Compound  Space group  observed  Theory  Result
CaLaMnRuO6  Pc  -  r2SCAN+U shifted to the HSE06 gap  b-axis refractive index at 589 nm 1.74; refractive index for 589 nm light polarised at an angle of 61° to the a-axis 1.82; refractive index at 589 nm at 26° to the c axis 1.86
Na2SO3  P-3  refractive index 1.565 (at 589 nm, in the basal plane, 298 K), refractive index 1.515 (hexagonal, at 589 nm, along c)  r2SCAN shifted to the HSE06 gap  real part of the refractive index at 589 nm with the electric field perpendicular to c 1.65; index of refraction along c at a wavelength of 589 nm 1.56
C7H5AgN4  P21/c  -  r2SCAN+rVV10 shifted to the HSE06 gap  refractive index for 589 nm light polarised at an angle of 9° to the a-axis 1.66; b-axis refractive index at 589 nm 2.01; refractive index n for 589 nm light polarised almost normal to the a–b plane 2.13
NaBaMnCl6  C2  -  r2SCAN+U+rVV10 shifted to the HSE06 gap  refractive index at 589 nm at 33° to the c axis 1.57; b-axis refractive index at 589 nm 1.73; refractive index for 589 nm light polarised at an angle of 36° to the a-axis 1.88
K2Ge2Se5  P21/m  -  r2SCAN+rVV10 shifted to the HSE06 gap  refractive index for 589 nm light polarised at an angle of 45° to the a-axis 2.34; b-axis refractive index at 589 nm 2.35; refractive index at 589 nm at 44° to the c axis 2.39
C6H8Cl4N4Pt  C2/c  -  r2SCAN+rVV10 shifted to the HSE06 gap  b-axis refractive index at 589 nm 1.87; refractive index at 589 nm at 37° to the c axis 1.88; refractive index for 589 nm light polarised at an angle of 33° to the a-axis 2.01
Cs4Tc6Se13  C2/c  -  r2SCAN+rVV10 shifted to the HSE06 gap  b-axis refractive index at 589 nm 3.37; refractive index for 589 nm light polarised at an angle of 35° to the a-axis 3.54; refractive index at 589 nm at 24° to the c axis 3.65
LiPuSbS4  Imma  -  r2SCAN+rVV10 shifted to the HSE06 gap  index of refraction for a-polarized light (589 nm) 2.72; b-axis refractive index at 589 nm 2.90; index of refraction along c at a wavelength of 589 nm 2.61
Zn3Fe2Al4O12  C2/m  -  r2SCAN+U shifted to the HSE06 gap  b-axis refractive index at 589 nm 1.91; refractive index at 589 nm at 30° to the c axis 1.92; refractive index for 589 nm light polarised at an angle of 54° to the a-axis 1.98
Tl2NpBr6  P-31m  -  r2SCAN+rVV10 shifted to the HSE06 gap  real part of the refractive index at 589 nm with the electric field perpendicular to c 2.06; index of refraction along c at a wavelength of 589 nm 1.94
NiTa2Te2O10  P-1  -  r2SCAN+U shifted to the HSE06 gap  refractive index for 589 nm light polarised at an angle of 20° to the a-axis 2.13; refractive index at 589 nm at 42° to the c axis 2.23; refractive index at 589 nm in a direction 38° from the b axis 2.31
Sr3SnBr4F4  P4mm  -  r2SCAN shifted to the HSE06 gap  real part of the refractive index at 589 nm with the electric field perpendicular to c 1.99; index of refraction along c at a wavelength of 589 nm 1.90
ordered In0.5Ga0.5Se0.5S0.5  P3m1  -  r2SCAN+rVV10 shifted to the HSE06 gap  real part of the refractive index at 589 nm with the electric field perpendicular to c 2.83; index of refraction along c at a wavelength of 589 nm 2.96
CeVO4F  C2/m  -  r2SCAN shifted to the HSE06 gap  b-axis refractive index at 589 nm 2.15; refractive index for 589 nm light polarised at an angle of 17° to the a-axis 2.22; refractive index at 589 nm at 34° to the c axis 2.29
Sr2GeSe3  C2/c  -  r2SCAN+rVV10 shifted to the HSE06 gap  b-axis refractive index at 589 nm 2.78; n(589 nm) for E ⊥ bc 2.85; index of refraction along c at a wavelength of 589 nm 2.95
ordered CaZr0.5Ti0.5GeO5  P-1  -  r2SCAN shifted to the HSE06 gap  refractive index at 589 nm in a direction 39° from the b axis 1.89; refractive index for 589 nm light polarised at an angle of 15° to the a-axis 1.91; refractive index at 589 nm at 19° to the c axis 2.02
defect chalcopyrite zinc aluminum telluride  -  -  r2SCAN+rVV10 shifted to the HSE06 gap  real part of the refractive index at 589 nm with the electric field perpendicular to c 2.96; index of refraction along c at a wavelength of 589 nm 2.98
Sr2Sc2(B2O5)(BO3)2  P-1  -  r2SCAN shifted to the HSE06 gap  refractive index at 589 nm at 47° to the c axis 1.69; refractive index at 589 nm in a direction 29° from the b axis 1.76; refractive index for 589 nm light polarised at an angle of 23° to the a-axis 1.78
Na2AgMgF6  P21/c  -  r2SCAN shifted to the HSE06 gap  refractive index at 589 nm at 56° to the c axis 1.42; refractive index for 589 nm light polarised at an angle of 24° to the a-axis 1.57; b-axis refractive index at 589 nm 1.57
LiTl2RuCl6  P-3m1  -  r2SCAN+rVV10 shifted to the HSE06 gap  real part of the refractive index at 589 nm with the electric field perpendicular to c 2.22; index of refraction along c at a wavelength of 589 nm 2.10
VSbO2F6  P-1  -  r2SCAN+rVV10 shifted to the HSE06 gap  refractive index for 589 nm light polarised at an angle of 35° to the a-axis 1.72; refractive index at 589 nm in a direction 43° from the b axis 1.76; refractive index at 589 nm in a direction 50° from the b axis 1.85
KNaPo  Pnma  -  r2SCAN shifted to the HSE06 gap+SOC  index of refraction for a-polarized light (589 nm) 2.51; b-axis refractive index at 589 nm 2.53; index of refraction along c at a wavelength of 589 nm 2.60
C5H2S4  P212121  -  r2SCAN+rVV10 shifted to the HSE06 gap  index of refraction for a-polarized light (589 nm) 1.87; b-axis refractive index at 589 nm 2.93; index of refraction along c at a wavelength of 589 nm 2.24
Cs3Sc3PaSe8  R-3m  -  r2SCAN+rVV10 shifted to the HSE06 gap  real part of the refractive index at 589 nm with the electric field perpendicular to c 2.45; index of refraction along c at a wavelength of 589 nm 2.24